DFT results

Compound  Space group  Functional  Result
BaZr2Ir3Al3  P4/nmm, #129  r2SCAN meta-GGA  conventional cell volume (Z = 2) 364.3 Å³; volume per atom 20.24 Å³
Hf3VS4Se4  P-3m1  r2SCAN+D3(BJ)  conventional cell volume (12 atoms) 270.7 Å³